CaRuPb₂O₆ (R3̄) by OFR2 => conventional cell volume (hexagonal axes, 30 atoms) 408.1 Å³